According to r2SCAN+U+rVV10, trigonal thallium strontium chromium chloride (TlSrCrCl6) (P-31c) has an electron density of states mass of 5.8 m_e, an effective density of conduction states at 300 K of 3.5e+20 per cm³, a distance to the next conduction band of its spin of 0.00 eV, a hole mass of 0.79 m_e, a hole density of states mass of 0.75 m_e and an effective density of valence states at 300 K of 1.6e+19 per cm³. According to r2SCAN, orthorhombic yttrium gallium germanide (Y12Ga9Ge11) (Amm2) has a states at the Fermi level of 0.28 per eV per atom.